Computed values

## BaAl11 in I4_1/amd
r2SCAN results
energy above hull: 47 meV/atom
cohesive energy: 3.53 eV/atom
states at Fermi level: 0.44 per eV per atom
unenhanced Sommerfeld coefficient: 12.4 mJ/(mol K²)
density: 3.18 g/cm³

## Sc2AgSi2 in P4/mbm
r2SCAN results
energy above hull: 34 meV/atom
cohesive energy: 4.71 eV/atom
states at Fermi level: 0.51 per eV per atom
unenhanced Sommerfeld coefficient: 6.00 mJ/(mol K²)
density: 4.74 g/cm³

## ordered Ni3Ge0.5Si0.5 in P4/mmm
r2SCAN results
energy above hull: 0.0 meV/atom
cohesive energy: 4.90 eV/atom
states at Fermi level: 0.52 per eV per atom
unenhanced Sommerfeld coefficient: 4.92 mJ/(mol K²)
density: 8.78 g/cm³

## Rh3Bi2Te2 in C2/m
r²SCAN+rVV10 results
energy above hull: 82 meV/atom
cohesive energy: 4.23 eV/atom
states at Fermi level: 0.53 per eV per atom
unenhanced Sommerfeld coefficient: 8.75 mJ/(mol K²)
density: 10 g/cm³
formation energy with spin-orbit coupling: -0.242 eV/atom

## Sc8Zn2In in C2/m
r2SCAN results
energy above hull: 49 meV/atom
cohesive energy: 3.67 eV/atom
states at Fermi level: 0.80 per eV per atom
unenhanced Sommerfeld coefficient: 20.7 mJ/(mol K²)
density: 4.15 g/cm³

## K3CaIr2O9 in P6_3/mmc
r2SCAN results
energy above hull: 0.0 meV/atom
cohesive energy: 4.46 eV/atom
states at Fermi level: 0.36 per eV per atom
unenhanced Sommerfeld coefficient: 12.8 mJ/(mol K²)
density: 5.10 g/cm³
formation energy with spin-orbit coupling: -1.509 eV/atom

## KHg(SO4)2 in P-3
r2SCAN results
energy above hull: 90 meV/atom
cohesive energy: 3.80 eV/atom
states at Fermi level: 0.46 per eV per atom
unenhanced Sommerfeld coefficient: 13.1 mJ/(mol K²)
density: 4.10 g/cm³
formation energy with spin-orbit coupling: -1.305 eV/atom

## NbV4W3 in Pmmm
r2SCAN results
energy above hull: 51 meV/atom
cohesive energy: 6.17 eV/atom
states at Fermi level: 1.09 per eV per atom
unenhanced Sommerfeld coefficient: 20.48 mJ/(mol K²)
density: 11.97 g/cm³
formation energy with spin-orbit coupling: -0.033 eV/atom